Computed values

Pb₆HfO₈ in Fm3̄m
functional: r2SCAN meta-GGA
unit cell volume (60 atoms): 1082 Å³

RbMnSb in P4/nmm
functional: DFT (PBE)
conventional cell volume (Z = 2): 190.7 Å³

HfPd₂In in P4/mmm
functional: OFR2
unit cell volume (4 atoms): 69.36 Å³

Sc₅Ni₂ in Ibam
functional: r2SCAN meta-GGA
unit cell volume (28 atoms): 541.2 Å³

CsTlSnF₆ in P312
functional: vdW-DF3-opt2
unit-cell volume: 203.7 Å³
number of formula units Z: 1

In₉Ga₂Sn in P4/mmm
functional: r2SCAN meta-GGA
cell volume V: 300.7 Å³
number of atoms in the cell: 12

Mg₄Zr₄ZnCd in Cmmm
functional: MACE-MPA-0 (machine-learned potential)
unit cell volume: 425.1 Å³
number of formula units Z: 2

C₄H₈BF₄LiO in P2₁/c
functional: r²SCAN+rVV10
unit cell volume (Z = 4): 678.7 Å³
volume per atom: 8.930 Å³

Y3AgZn2 in P4/mmm
functional: r2SCAN meta-GGA
conventional cell volume (Z = 1): 138.0 Å³

Nb₄ZnC₂S in P6̄m2
functional: r2SCAN meta-GGA
unit cell volume (Z = 1): 113.1 Å³

GeNbTe₃ in P3m1
functional: r²SCAN+D4
unit-cell volume: 140.9 Å³
number of formula units Z: 1

Pd8HfO(Se2O5)6(Se2O6)(SeO3) in P1
functional: r²SCAN+rVV10
cell volume V (64 atoms): 890.9 Å³

Ti₃Ru₂Pt in P4/mmm
functional: PET-OMat-S (machine-learned potential)
unit cell volume: 90.22 Å³
number of formula units Z: 1

W3ReS8 in P-6m2
functional: PBE+D3(BJ)
unit cell volume: 207.3 Å³
number of atoms in the cell: 12

Ti₄CdSiC₂ in P6̄m2
functional: HSE06 hybrid DFT
unit cell volume: 109.9 Å³
number of atoms in the cell: 8
volume per atom: 13.73 Å³

AlGa₄Sb₅ in Cm
functional: PET-OMat-S (machine-learned potential)
volume of the conventional unit cell: 601.2 Å³
number of formula units Z: 2

Ta₁₅CrC₁₆ in Im3̄m
functional: r2SCAN meta-GGA
cell volume V: 705.3 Å³
number of formula units Z: 2

alpha-TiPt
functional: PET-OMAD-S (machine-learned potential)
cell volume (4 atoms): 60.26 Å³

Pt₂TiTeSe₅ in Cm
functional: MACE-MPA-0 (machine-learned potential)
remark: doubtful: it relaxed to a cell whose proportions differ from the given one's by over 8%
volume of the conventional unit cell: 444.1 Å³
number of formula units Z: 2
volume per atom: 24.67 Å³

Ga6PAs2Sb3 in Pm
functional: DFT (PBE)
unit cell volume: 314.7 Å³
number of formula units Z: 1

K2Ge3Br8 in C2/m
functional: r²SCAN+rVV10
unit cell volume (Z = 2): 862.4 Å³

Mg₂SiO₄ in Fddd
functional: r2SCAN meta-GGA
unit cell volume (Z = 8): 583.0 Å³
volume per atom: 10.41 Å³

antifluorite Rb₂S
functional: optB86b-vdW
cell volume: 457.1 Å³
number of atoms in the cell: 12

BeZnI2Br2 in C2
functional: rVV10
volume of the unit cell: 388.8 Å³
number of formula units Z: 2